Simulation summary

crystal & space group & functional & remark & result \\
\hline
Li4BiFe3O8 & No. 166 & r2SCAN & another spin order may be lower & magnetic moment per formula unit 5.01 μB \\
LaNiHf2N4 & No. 63 & r2SCAN & - & magnetic moment 0.95 μB per formula unit \\
BeInAlTe4 & I-4 & HSEsol & - & total magnetic moment 0.00 μB/formula unit \\
CoFe2TcO6 & No. 33 & r2SCAN+U & - & magnetic moment 4.0 μB/formula unit \\
Y4CoCu3 & No. 25 & r2SCAN & - & magnetic moment 0.6 μB per formula unit \\
Ba2ZnTeO6 & No. 225 & PBEsol & - & net magnetic moment 0.00 μB/formula unit \\
Ge4Se3S & No. 2 & r2SCAN+rVV10 & - & total spin moment 0.00 μB/formula unit \\
SrTl5PbH & No. 129 & r2SCAN+rVV10 & - & total spin moment 0.00 μB/formula unit \\